| compound | symmetry | functional | minimum optical phonon frequency ω_min at the Γ point (imaginary modes negative) [cm⁻¹] |
|---|---|---|---|
| orthorhombic HfSe2 (hafnium(IV) selenide) | Pca2_1 | DFT (PBEsol) | 51.53 |